Computed values

r2SCAN run on Na2LiScF6 (Fm-3m) finished: unit-cell volume = 496.5 Å³, number of atoms in the cell = 40
MACE-MPA-0 (machine-learned potential) run on Ta₂Ru₃ (C2/m) finished: unit-cell volume = 154.8 Å³, number of atoms in the cell = 10, volume per atom = 15.48 Å³
PBEsol run on Hf₂IrN₂ (I4/mmm) finished: unit-cell volume = 121.4 Å³, number of formula units Z = 2
r2SCAN run on Ga₅Ge₃ (C2/m) finished: unit-cell volume = 1374 Å³, number of formula units Z = 8, volume per atom = 21.47 Å³
r2SCAN run on HfAl₅ (Cmmm) finished: unit-cell volume = 200.0 Å³, number of atoms in the cell = 12, volume per atom = 16.67 Å³
r2SCAN run on YNi₆Ge₆ (P6/mmm) finished: unit-cell volume = 177.7 Å³, number of atoms in the cell = 13
r2SCAN run on CoAl₂ (Pnma) finished: unit-cell volume (Z = 4) = 153.6 Å³, volume per atom = 12.80 Å³
r2SCAN run on Ru₄Ga₃Ge (Pmmm) finished: unit-cell volume (Z = 1) = 107.9 Å³
r2SCAN run on NaCaRh₄Ge₄ (P4/mmm) finished: unit-cell volume (Z = 1) = 177.5 Å³, volume per atom = 17.75 Å³
HSE06+D3 run on GaCl₂Br (C2/m) finished: unit-cell volume = 527.9 Å³, number of atoms in the cell = 16
r²SCAN+rVV10 run on KO₂ (Immm) finished: unit-cell volume = 97.68 Å³, number of atoms in the cell = 6, volume per atom = 16.28 Å³
WC run on hcp Cu (P6₃/mmc) finished: unit-cell volume = 22.94 Å³, number of atoms in the cell = 2, volume per atom = 11.47 Å³
HSE12s run on Cr₄PtGaS₈ (F4̄3m) finished: unit-cell volume = 1001 Å³, number of formula units Z = 4
rev-vdW-DF2 run on ordered Si₃.₅Ge₀.₅C₃ (R3m) finished: unit-cell volume (hexagonal axes) = 503.8 Å³, number of atoms in the cell = 42
SevenNet-l3i5 (machine-learned potential) run on Cr3Pt (Pm-3m) finished: unit-cell volume = 51.53 Å³, number of atoms in the cell = 4, volume per atom = 12.88 Å³
PET-MAD-S 1.6 (machine-learned potential) run on NbTiGeSi₃ (C2) finished: unit-cell volume (Z = 2) = 175.5 Å³
r²SCAN+rVV10 run on C₅H₁₁GdO₈ (P2₁/m) finished: unit-cell volume = 467.0 Å³, number of atoms in the cell = 50
r2SCAN run on ZrIr₂Ni (P4/mmm) finished: unit-cell volume = 58.82 Å³, number of formula units Z = 1
r2SCAN run on Gd₃Y₂Pt₂In (I4̄2m) finished: unit-cell volume (32 atoms) = 845.8 Å³, volume per atom = 26.43 Å³
PET-OMat-S (machine-learned potential) run on Ga₄C₃ (C2/m) finished: unit-cell volume = 177.8 Å³, number of formula units Z = 2
PBEsol run on FeCo2NiPd (P1) finished: unit-cell volume = 57.49 Å³, number of atoms in the cell = 5
r2SCAN run on ordered SnHg₀.₅Zn₀.₅S₂ (Cm) finished: unit-cell volume = 393.9 Å³, number of atoms in the cell = 16
SevenNet-0 (machine-learned potential) run on TiTa₂C₃ (Immm) finished: unit-cell volume (Z = 2) = 130.8 Å³
r2SCAN run on CaNiSn (P2₁/c) finished: unit-cell volume = 269.2 Å³, number of formula units Z = 4, volume per atom = 22.43 Å³